Simulation summary

Within DFT-r2SCAN, zinc-blende HgSe is found to have a volume of the conventional unit cell of 237.5 Å³ and a number of atoms in the cell of 8. Within DFT-PBEsol, PbAl2TiO6 in I-42m is found to have a volume of the conventional unit cell (Z = 2) of 201.8 Å³. InGa2As3 in Imm2 was studied in DFT-PBE, where its conventional cell volume equals 310.5 Å³ and its number of formula units Z equals 2. NbPd4 in I4/m was studied in DFT-r2SCAN, where its unit cell volume (10 atoms) equals 152.5 Å³ and its volume per atom equals 15.25 Å³. MgTiAg4 in Cmmm was studied in DFT-HSE06, where its unit cell volume equals 207.4 Å³ and its number of atoms in the cell equals 12. Within DFT-PBE, UZrN2 in R-3m is found to have a volume of the conventional unit cell (hexagonal axes) of 159.0 Å³ and a number of atoms in the cell of 12. Within r2SCAN+rVV10, PbBrF in Pnma is found to have a cell volume (Z = 4) of 274.6 Å³. ScTaPt4Ga2 in P-6m2 was studied in DFT-PBEsol, where its conventional cell volume (Z = 1) equals 131.2 Å³.